compound; symmetry; case; functional; avg. transverse strain εT [%]
GaAl3SbAs3; R3m; -1.2% uniaxial strain along [1-100]; DFT (r2SCAN); 0.286